| formula | space group | method | remark | result |
|---|---|---|---|---|
| orthorhombic TiB (titanium monoboride) | Pnma, #62 | r2SCAN+D4 | - | unit cell volume (8 atoms) 84.00 Å³ |
| trigonal W2Mo2SSe7 | P3m1, #156 | GFN1-xTB (tight binding) | doubtful: it relaxed to a cell whose proportions differ from the given one's by over 8% | unit cell volume 228.2 Å³; number of formula units Z 1 |
| NiPt8 | I4/mmm | DFT (r2SCAN) | - | unit cell volume 268.6 Å³; number of atoms in the cell 18 |
| orthorhombic Y2GeSi2 | Immm, #71 | DFT (LDA) | - | unit cell volume (10 atoms) 195.1 Å³ |
| monoclinic Cu2TeSe2 | C2, #5 | r2SCAN+rVV10 | - | unit cell volume (10 atoms) 211.1 Å³ |
| InGa3O6 | Cm | hybrid DFT (HSE06) | - | unit cell volume 235.4 Å³; number of atoms in the cell 20; volume per atom 11.77 Å³ |
| monoclinic MgCd2ZnO4 | C2/m, #12 | DFT-PBEsol | - | unit cell volume 179.1 Å³; number of formula units Z 2 |
| NiAs-type chromium monoarsenide | - | DFT-PBEsol | - | unit cell volume 61.27 Å³; number of atoms in the cell 4; volume per atom 15.32 Å³ |
| cubic InTe (indium(II) telluride) | F-43m, #216 | r2SCAN+rVV10 | - | unit cell volume (Z = 4) 333.8 Å³ |
| tetragonal TiMo2Ga2 | P4/mbm, #127 | DFT (r2SCAN) | - | unit cell volume (10 atoms) 153.2 Å³ |
| orthorhombic Mg7Cd2O9 | Immm, #71 | DFT (r2SCAN) | - | unit cell volume 368.3 Å³; number of formula units Z 2 |
| tetragonal ScMgTl2 | P4/mmm, #123 | DFT (r2SCAN) | - | unit cell volume (4 atoms) 91.20 Å³ |
| orthorhombic PdPtSe2 | Pmmm, #47 | DFT (r2SCAN) | - | unit cell volume (Z = 1) 87.14 Å³ |
| monoclinic Zr2SnO6 | P21/c, #14 | r2SCAN+rVV10 | - | unit cell volume 851.8 Å³; number of atoms in the cell 72 |
| orthorhombic BaPbZr2O6 | Amm2, #38 | SCAN | - | unit cell volume (20 atoms) 294.5 Å³ |
| Th3FePt2Pb3 | P-6 | SevenNet-0 (machine-learned potential) | - | unit cell volume (Z = 1) 216.0 Å³; volume per atom 24.00 Å³ |
| cubic ZrPdCuTl | F-43m, #216 | OFR2 | - | unit cell volume 274.7 Å³; number of formula units Z 4 |
| cubic Ba2YCrO6 | Fm-3m, #225 | r2SCAN+U | - | unit cell volume 556.0 Å³; number of atoms in the cell 40 |
| MgGaNO | Pca21 | MACE-MPA-0 (machine-learned potential) | - | unit cell volume 194.4 Å³; number of atoms in the cell 16; volume per atom 12.15 Å³ |
| monoclinic Zr3GeO8 | C2/m, #12 | DFT-PBE | - | unit cell volume 293.6 Å³; number of atoms in the cell 24 |
| monoclinic Ag5Au5Zn2 | C2/m, #12 | DFT (r2SCAN) | - | unit cell volume (Z = 2) 404.4 Å³ |
| LaAlSe2 | Pmn21 | DFT (LDA) | - | unit cell volume (8 atoms) 184.7 Å³; volume per atom 23.08 Å³ |
| monoclinic Al(NH3)2Br3 | C2/m, #12 | HSE06+D3 | - | unit cell volume (24 atoms) 329.0 Å³ |
| tetragonal LaAu2Zn2B | P4/mmm, #123 | LAK | - | unit cell volume 114.0 Å³; number of atoms in the cell 6 |
| TaCr2N | Cmmm | DFT-PBEsol | - | unit cell volume 91.30 Å³; number of atoms in the cell 8 |
| La2Hg3O6 | R-3c | DFT (r2SCAN) | - | unit cell volume (hexagonal axes) 1554 Å³; number of atoms in the cell 66; volume per atom 23.55 Å³ |
| monoclinic Cd4S3Te | Pm, #6 | DFT (r2SCAN) | - | unit cell volume 221.0 Å³; number of formula units Z 1 |
| rhombohedral ZnPtF6 | R-3m, #166 | DFT-PBE | - | unit cell volume (hexagonal axes) 468.3 Å³; number of formula units Z 3 |
| Pb7S5Se2 | R-3m | DFT (r2SCAN) | - | unit cell volume (hexagonal axes, 42 atoms) 1152 Å³; volume per atom 27.42 Å³ |
| rhombohedral CuMoBr6 | R-3, #148 | r2SCAN+U+rVV10 | - | unit cell volume (hexagonal axes) 602.6 Å³; number of atoms in the cell 24 |
| hexagonal Sc2ZnSnO6 | P-6m2, #187 | DFT-PBE | - | unit cell volume 125.4 Å³; number of atoms in the cell 10 |
| rhombohedral Ca2Co3Ag | R-3m, #166 | HSEsol | doubtful | unit cell volume (hexagonal axes, Z = 3) 324.0 Å³ |